Calculated properties

formula & symmetry & case & theory & remark & result \\
\hline
wurtzite ZnO & - & Sn–Ga defect pair ($\mathrm{Sn_{Zn}}$–$\mathrm{Ga_{Zn}}$) & hybrid DFT (HSE06) & - & E$_b$ (positive if bound) for p-type limit, E$_F$ = E$_v$ -0.81 eV; E$_b$ (positive if bound) for E$_F$ = E$_v$ + E$_g$/2 -0.81 eV; E$_b$ (positive if bound) for n-type limit, E$_F$ = E$_c$ 0.00 eV; E$_b$ (positive if bound) for neutral defects 0.00 eV \\
w-AlN & - & Ga–B defect pair ($\mathrm{Ga_{Al}}$–$\mathrm{B_{Al}}$) & DFT (r2SCAN) & - & E$_b$ (positive if bound) for $\mathrm{B_{Al}}$[1+] + $\mathrm{Ga_{Al}}$[0] ⇌ ($\mathrm{B_{Al}}$–$\mathrm{Ga_{Al}}$)[1+] 0.09 eV; E$_b$ (positive if bound) for $\mathrm{B_{Al}}$[0] + $\mathrm{Ga_{Al}}$[0] ⇌ ($\mathrm{B_{Al}}$–$\mathrm{Ga_{Al}}$)[0] 0.08 eV \\
HfZrO4 & Pc & Mg on Hf's site next to Mg on Hf's site, an ordered alloy & DFT (r2SCAN) & the host may rearrange around Mg_Hf–Mg_Hf(0); the host may rearrange around Mg_Hf(0) & E$_b$ (positive if bound) for $\mathrm{Mg_{Hf}}$[0] + $\mathrm{Mg_{Hf}}$[0] ⇌ ($\mathrm{Mg_{Hf}}$–$\mathrm{Mg_{Hf}}$)[0] 1.88 eV \\
rock-salt MgO & - & B–Al defect pair ($\mathrm{B_{Mg}}$–$\mathrm{Al_{Mg}}$) & hybrid DFT (HSE06) & Al_Mg–B_Mg(-3) can rearrange into a lower defect; Al_Mg–B_Mg(-3) has rearranged away from the named sites; the host may rearrange around Al_Mg–B_Mg(-3); some electrons of Al_Mg–B_Mg(-3) may be the host's own; Al_Mg–B_Mg can rearrange into a lower defect; some electrons of B_Mg(-2) may be the host's own & E$_b$ (positive if bound) for $\mathrm{Al_{Mg}}$[1+] + $\mathrm{B_{Mg}}$[2−] + 2 e⁻ ⇌ ($\mathrm{Al_{Mg}}$–$\mathrm{B_{Mg}}$)[3−] 1.91 eV \\
monoclinic HfO2 & P21/c & Al on Hf's site next to Sc on Hf's site & DFT (r2SCAN) & - & E$_b$ (positive if bound) for $\mathrm{Al_{Hf}}$[1−] + $\mathrm{Sc_{Hf}}$[1−] ⇌ ($\mathrm{Al_{Hf}}$–$\mathrm{Sc_{Hf}}$)[2−] -0.10 eV \\
hexagonal La2O3 & P-3m1 & N on O's site next to interstitial H & hybrid DFT (HSE06) & the host may rearrange around N_O–H_i(+6); N_O–H_i(+6) may not be converged; the host may rearrange around N_O(+5); N_O(+5) may not be converged & E$_b$ (positive if bound) for $\mathrm{N_{O}}$[5+] + $\mathrm{H_{i}}$[1+] ⇌ ($\mathrm{N_{O}}$–$\mathrm{H_{i}}$)[6+] -0.45 eV \\
β-Si3N4 & P63/m & B on Si's site next to Mg on Si's site & hybrid DFT (HSE06) & - & E$_b$ (positive if bound) for E$_F$ = E$_v$ + E$_g$/2 -1.09 eV; E$_b$ (positive if bound) for n-type limit, E$_F$ = E$_c$ -1.09 eV; E$_b$ (positive if bound) for neutral defects 0.95 eV \\
InGaZnO$_4$ & P2/m & F–Al defect pair ($\mathrm{F_{i}}$–$\mathrm{Al_{Zn}}$), an ordered alloy & DFT (r2SCAN) & F_i can rearrange into a lower defect & E$_b$ (positive if bound) for $\mathrm{Al_{Zn}}$[1+] + $\mathrm{F_{i}}$[1−] ⇌ ($\mathrm{Al_{Zn}}$–$\mathrm{F_{i}}$)[0] 0.71 eV \\
alpha-quartz SiO$_2$ & - & vacancy–As defect pair ($\mathrm{v_{Si}}$–$\mathrm{As_{Si}}$) & DFT (r2SCAN) & As_Si–v_Si(+1) may not be converged & E$_b$ (positive if bound) for $\mathrm{As_{Si}}$[1+] + $\mathrm{v_{Si}}$[0] ⇌ ($\mathrm{As_{Si}}$–$\mathrm{v_{Si}}$)[1+] 0.97 eV \\
rutile SnO2 & P42/mnm & Ga on Sn's site next to Sb on Sn's site & hybrid DFT (HSE06) & - & E$_b$ (positive if bound) for p-type limit, E$_F$ = E$_v$ -0.19 eV; E$_b$ (positive if bound) for E$_F$ = E$_v$ + E$_g$/2 0.46 eV; E$_b$ (positive if bound) for n-type limit, E$_F$ = E$_c$ 0.46 eV; E$_b$ (positive if bound) for neutral defects 2.62 eV \\
β-SiC & - & N–C defect pair ($\mathrm{N_{C}}$–$\mathrm{C_{Si}}$) & hybrid DFT (HSE06) & - & E$_b$ (positive if bound) for p-type limit, E$_F$ = E$_v$ 0.05 eV; E$_b$ (positive if bound) for E$_F$ = E$_v$ + E$_g$/2 0.05 eV; E$_b$ (positive if bound) for n-type limit, E$_F$ = E$_c$ 0.53 eV; E$_b$ (positive if bound) for neutral defects 0.53 eV \\
zinc-blende CdTe & F-43m & P on Te's site next to P on Te's site & hybrid DFT (HSE06) & a lower state of P_Te–P_Te(+1) may be missing; the host may rearrange around P_Te(+1) & E$_b$ (positive if bound) for $\mathrm{P_{Te}}$[1−] + $\mathrm{P_{Te}}$[1+] + h⁺ ⇌ ($\mathrm{P_{Te}}$–$\mathrm{P_{Te}}$)[1+] 1.06 eV \\
zinc-blende SiGe & F-43m & B on Ge's site next to interstitial H, an ordered alloy & DFT (r2SCAN) & - & E$_b$ (positive if bound) for $\mathrm{B_{Ge}}$[1−] + $\mathrm{H_{i}}$[1+] ⇌ ($\mathrm{B_{Ge}}$–$\mathrm{H_{i}}$)[0] 0.80 eV; E$_b$ (positive if bound) for $\mathrm{B_{Ge}}$[1−] + $\mathrm{H_{i}}$[1−] ⇌ ($\mathrm{B_{Ge}}$–$\mathrm{H_{i}}$)[2−] -0.13 eV \\
diamond cubic Si & Fd$\bar{3}$m & Ni–N defect pair ($\mathrm{Ni_{i}}$–$\mathrm{N_{Si}}$) & hybrid DFT (HSE06) & - & E$_b$ (positive if bound) for $\mathrm{N_{Si}}$[1+] + $\mathrm{Ni_{i}}$[0] ⇌ ($\mathrm{N_{Si}}$–$\mathrm{Ni_{i}}$)[1+] 0.33 eV \\
m-ZrO$_2$ & - & Hf–Al defect pair ($\mathrm{Hf_{Zr}}$–$\mathrm{Al_{Zr}}$) & PBE0 & the host may rearrange around Al_Zr–Hf_Zr(+1); the host may rearrange around Al_Zr(+1) & E$_b$ (positive if bound) for $\mathrm{Al_{Zr}}$[1+] + $\mathrm{Hf_{Zr}}$[0] ⇌ ($\mathrm{Al_{Zr}}$–$\mathrm{Hf_{Zr}}$)[1+] 0.01 eV \\
zinc-blende InP & F-43m & S on P's site next to a vacancy of P & hybrid DFT (HSE06) & the host may rearrange around S_P–v_P(0) & E$_b$ (positive if bound) for $\mathrm{S_{P}}$[1+] + $\mathrm{v_{P}}$[1−] ⇌ ($\mathrm{S_{P}}$–$\mathrm{v_{P}}$)[0] 0.41 eV \\
2H-WSe$_2$ & P6$_3$/mmc & vacancy–Nb defect pair ($\mathrm{v_{W}}$–$\mathrm{Nb_{W}}$) & hybrid DFT (HSE06) & - & E$_b$ (positive if bound) for $\mathrm{Nb_{W}}$[1−] + $\mathrm{v_{W}}$[0] + h⁺ ⇌ ($\mathrm{Nb_{W}}$–$\mathrm{v_{W}}$)[0] 0.59 eV; E$_b$ (positive if bound) for $\mathrm{Nb_{W}}$[1−] + $\mathrm{v_{W}}$[0] ⇌ ($\mathrm{Nb_{W}}$–$\mathrm{v_{W}}$)[1−] 0.27 eV; E$_b$ (positive if bound) for $\mathrm{Nb_{W}}$[1−] + $\mathrm{v_{W}}$[1−] ⇌ ($\mathrm{Nb_{W}}$–$\mathrm{v_{W}}$)[2−] -0.15 eV; E$_b$ (positive if bound) for $\mathrm{Nb_{W}}$[1−] + $\mathrm{v_{W}}$[2−] ⇌ ($\mathrm{Nb_{W}}$–$\mathrm{v_{W}}$)[3−] -0.51 eV \\
wurtzite BeO & P6$_3$mc & oxygen–beryllium divacancy ($\mathrm{v_{O}}$–$\mathrm{v_{Be}}$) & hybrid DFT (HSE06) & - & E$_b$ (positive if bound) for $\mathrm{v_{Be}}$[0] + $\mathrm{v_{O}}$[2+] ⇌ ($\mathrm{v_{Be}}$–$\mathrm{v_{O}}$)[2+] 1.61 eV; E$_b$ (positive if bound) for $\mathrm{v_{Be}}$[1−] + $\mathrm{v_{O}}$[2+] ⇌ ($\mathrm{v_{Be}}$–$\mathrm{v_{O}}$)[1+] 2.69 eV; E$_b$ (positive if bound) for $\mathrm{v_{Be}}$[2−] + $\mathrm{v_{O}}$[2+] ⇌ ($\mathrm{v_{Be}}$–$\mathrm{v_{O}}$)[0] 3.75 eV; E$_b$ (positive if bound) for $\mathrm{v_{Be}}$[2−] + $\mathrm{v_{O}}$[1+] ⇌ ($\mathrm{v_{Be}}$–$\mathrm{v_{O}}$)[1−] 2.25 eV; E$_b$ (positive if bound) for $\mathrm{v_{Be}}$[2−] + $\mathrm{v_{O}}$[0] ⇌ ($\mathrm{v_{Be}}$–$\mathrm{v_{O}}$)[2−] 0.46 eV \\
alpha-Al$_2$O$_3$ & R$\bar{3}$c & Ga–Ca defect pair ($\mathrm{Ga_{Al}}$–$\mathrm{Ca_{Al}}$) & hybrid DFT (HSE06) & some electrons of Ca_Al–Ga_Al(-3) may be the host's own; some electrons of Ga_Al(-2) may be the host's own & E$_b$ (positive if bound) for n-type limit, E$_F$ = E$_c$ -0.56 eV \\
Cu$_2$O & Pn$\bar{3}$m & vacancy–Cl defect pair ($\mathrm{v_{Cu}}$–$\mathrm{Cl_{O}}$) & hybrid DFT (HSE06) & the host may rearrange around Cl_O(-1) & E$_b$ (positive if bound) for n-type limit, E$_F$ = E$_c$ 0.58 eV \\
wurtzite GaN & - & Li–C defect pair ($\mathrm{Li_{Ga}}$–$\mathrm{C_{N}}$) & hybrid DFT (HSE06) & C_N–Li_Ga(+5) can rearrange into a lower defect; C_N–Li_Ga(+5) may not be converged; C_N–Li_Ga can rearrange into a lower defect; the host may rearrange around C_N(+3) & E$_b$ (positive if bound) for p-type limit, E$_F$ = E$_v$ 5.96 eV \\
anatase TiO2 & I41/amd & N on O's site next to a vacancy of O & hybrid DFT (HSE06) & N_O–v_O(+7) may not be converged; the host may rearrange around N_O(+7); N_O(+7) may not be converged; a level of N_O–v_O may be missing & E$_b$ (positive if bound) for Fermi level at the host's own trapped hole's level -2.19 eV \\
bixbyite In$_2$O$_3$ & - & W–Si defect pair ($\mathrm{W_{In}}$–$\mathrm{Si_{In}}$) & hybrid DFT (HSE06) & - & E$_b$ (positive if bound) for Fermi level at the host's own trapped hole's level -0.05 eV; E$_b$ (positive if bound) for E$_F$ = E$_v$ + E$_g$/2 -0.05 eV; E$_b$ (positive if bound) for n-type limit, E$_F$ = E$_c$ -0.05 eV; E$_b$ (positive if bound) for neutral defects -0.05 eV \\
Ge-I & - & Li–Sn defect pair ($\mathrm{Li_{i}}$–$\mathrm{Sn_{Ge}}$) & hybrid DFT (HSE06) & - & E$_b$ (positive if bound) for $\mathrm{Sn_{Ge}}$[0] + $\mathrm{Li_{i}}$[1+] ⇌ ($\mathrm{Sn_{Ge}}$–$\mathrm{Li_{i}}$)[1+] 0.03 eV \\
hafnon (HfSiO$_4$) & - & Si–Si defect pair ($\mathrm{Si_{Hf}}$–$\mathrm{Si_{Hf}}$) & PBE0 & some electrons of Si_Hf–Si_Hf(-4) may be the host's own; Si_Hf–Si_Hf(-4) may not be converged & E$_b$ (positive if bound) for $\mathrm{Si_{Hf}}$[2−] + $\mathrm{Si_{Hf}}$[2−] ⇌ ($\mathrm{Si_{Hf}}$–$\mathrm{Si_{Hf}}$)[4−] 0.56 eV \\
hexagonal GeO$_2$ & - & H–N defect pair ($\mathrm{H_{i}}$–$\mathrm{N_{O}}$) & hybrid DFT (HSE06) & - & E$_b$ (positive if bound) for $\mathrm{N_{O}}$[1+] + $\mathrm{H_{i}}$[1+] ⇌ ($\mathrm{N_{O}}$–$\mathrm{H_{i}}$)[2+] -0.67 eV; E$_b$ (positive if bound) for $\mathrm{N_{O}}$[0] + $\mathrm{H_{i}}$[1+] ⇌ ($\mathrm{N_{O}}$–$\mathrm{H_{i}}$)[1+] 0.68 eV; E$_b$ (positive if bound) for $\mathrm{N_{O}}$[1−] + $\mathrm{H_{i}}$[1+] ⇌ ($\mathrm{N_{O}}$–$\mathrm{H_{i}}$)[0] 2.81 eV \\
cubic Y2O3 & Ia-3 & interstitial O next to interstitial O & hybrid DFT (HSE06) & O_i–O_i(-4) is lower with its parts further apart & E$_b$ (positive if bound) for $\mathrm{O_{i}}$[2−] + $\mathrm{O_{i}}$[2−] ⇌ ($\mathrm{O_{i}}$–$\mathrm{O_{i}}$)[4−] -1.29 eV \\
zinc-blende AlAs & F$\bar{4}$3m & vacancy–C defect pair ($\mathrm{v_{Al}}$–$\mathrm{C_{As}}$) & hybrid DFT (HSE06) & C_As–v_Al can rearrange into a lower defect; v_Al can rearrange into a lower defect & E$_b$ (positive if bound) for E$_F$ = E$_v$ + E$_g$/2 -0.50 eV; E$_b$ (positive if bound) for n-type limit, E$_F$ = E$_c$ -1.47 eV \\
tetragonal SnO & - & H–vacancy defect pair ($\mathrm{H_{i}}$–$\mathrm{v_{O}}$) & DFT (r2SCAN) & the atom fills the vacancy & E$_b$ (positive if bound) for $\mathrm{v_{O}}$[0] + $\mathrm{H_{i}}$[1+] ⇌ ($\mathrm{v_{O}}$–$\mathrm{H_{i}}$)[1+] 1.38 eV \\
2H-MoS2 & P63/mmc & F on S's site next to Ta on Mo's site & hybrid DFT (HSE06) & - & E$_b$ (positive if bound) for $\mathrm{F_{S}}$[1+] + $\mathrm{Ta_{Mo}}$[1−] ⇌ ($\mathrm{F_{S}}$–$\mathrm{Ta_{Mo}}$)[0] 0.83 eV; E$_b$ (positive if bound) for $\mathrm{F_{S}}$[0] + $\mathrm{Ta_{Mo}}$[1−] ⇌ ($\mathrm{F_{S}}$–$\mathrm{Ta_{Mo}}$)[1−] 0.36 eV \\
rhombohedral LaAlO3 & R-3c & Hf on Al's site next to N on O's site & PBE0 & Hf_Al–N_O(+5) is lower with its parts further apart; Hf_Al–N_O(+5) may not be converged & E$_b$ (positive if bound) for $\mathrm{Hf_{Al}}$[1+] + $\mathrm{N_{O}}$[4+] ⇌ ($\mathrm{Hf_{Al}}$–$\mathrm{N_{O}}$)[5+] -0.89 eV \\
h-BN & P63/mmc & Al on B's site next to B on N's site & hybrid DFT (HSE06) & Al_B–B_N(+3) may not be converged; B_N(+1) may not be converged & E$_b$ (positive if bound) for $\mathrm{Al_{B}}$[0] + $\mathrm{B_{N}}$[1+] + 2 h⁺ ⇌ ($\mathrm{Al_{B}}$–$\mathrm{B_{N}}$)[3+] 3.26 eV \\